Calculations on Rb₂AgAlH₆ [I4/mmm] with r2SCAN shifted to the HSE06 gap yield a calculated absorption onset energy minus bandgap of 1.01 eV, a threshold energy for direct absorption of 10 per micrometer of 3.29 eV, a direct optical absorption coefficient α at λ = 589 nm of 0.00 per μm and an ideal solar cell efficiency η (thickness L = 0.5 μm, direct absorption) of 2.1 %. With DFT (r2SCAN), we obtain for SrNi₃Sn₂ [C2/m] an ε_2 at 0.5 eV excluding the intraband (Drude) term of 80, an ε_2 at 0.75 eV excluding the intraband (Drude) term of 39, an ε_2 at 1 eV excluding the intraband (Drude) term of 29, an ε_2 at 1.25 eV excluding the intraband (Drude) term of 19, an ε_2 at 1.5 eV excluding the intraband (Drude) term of 14 and an ε_2 at 2 eV excluding the intraband (Drude) term of 9.2. With r2SCAN+rVV10, we obtain for TiSe(101̄0) on top of Ba₄Sb₂O(001) (remark: this method failed a lab check: work of separation) a work of separation (WoS) of 0.396 J m⁻². Calculations on ZnBe₂₆O₂₇ [F4̄3m] (temperature: 300) with DFT (r2SCAN) yield a κ_L along c at 300 K (r2SCAN-BTE) of 84.39 W/m-K. Calculations on Nd on Cu's site in I-Cu2WS4 [I-42m] with r2SCAN+rVV10 with HSE06 band edges (remark: further charges may be stable; 4f levels left out) yield a (+/2+) CTL above the VBM of 1.07 eV, a (+/2+) CTL below the CBM of 1.26 eV, a (0/+) CTL above the VBM of 1.92 eV and a donor ionization energy (0/+) of 0.41 eV. Calculations on the 121Sb Mössbauer spectrum of Ca2YbSb2 [P-3m1] with r2SCAN+rVV10 yield a Sb IS vs. InSb of 1.49 mm/s, an e²qQ for Sb of -0.60 mm/s, an EFG V_zz (Sb) of 1.36 ×10²¹ V/m² and a quadrupole asymmetry parameter for antimony of 0.00. Calculations on F on the O site (F_O) in Li₂Mg₂(SO₄)₃ [Pbcn] (8d site (0.06, 0.45, 0.64), growth conditions most favorable to the defect) with r2SCAN with HSE06 band edges yield a formation energy for E_F in the middle of the band gap of 1.11 eV. With HSE06 + SOC, we obtain for p-type conduction in ZnInAlO₄ [Cmcm] a Seebeck coefficient S at T = 600 K and doping concentration 1e+18 cm⁻³ of 719 μV/K, a Seebeck coefficient S at T = 600 K and doping concentration 1e+19 cm⁻³ of 521 μV/K, a Seebeck coefficient S at T = 600 K and doping concentration 1e+20 cm⁻³ of 326 μV/K and a Seebeck coefficient S at T = 600 K and doping concentration 1e+21 cm⁻³ of 154 μV/K. Calculations on double perovskite La₂MgTiO₆ with DFT (r2SCAN) yield a Tr(ε_∞)/3 of 4.80, an isotropic average of the static dielectric tensor of 31.0, an average polar optical phonon energy ħω_po of 71 meV and an average phonon energy ⟨ħω⟩ of 41 meV. Experiment gives La2MgTiO6 (P21/c) a static permittivity of 29 (ceramic, microwave frequency). Calculations on Ca₄Ga₂Ge₅ [P2/m] with DFT (r2SCAN) yield a shortest Ga–Ga distance of 2.37 Å, a minimum Ga–Ge interatomic distance of 2.45 Å, a shortest Ge–Ge distance of 2.49 Å and a minimum Ca–Ge interatomic distance of 3.06 Å. With hybrid DFT (HSE06), we obtain for a complex of H at an interstitial site and H at an interstitial site (Hᵢ–Hᵢ) in anatase TiO₂ a binding energy E_b (Hᵢ• + Hᵢ• ⇌ (Hᵢ–Hᵢ)••, isolated defects minus complex) of 0.00 eV. With r2SCAN's bands fitted to HSE06's (with spin-orbit coupling), we obtain for LaNb3S6 [P6322] (temperature: 900, bands: hse06, carriers: holes, doping: 19) a HSE06+SOC band gap of the bands used of 1.17 eV.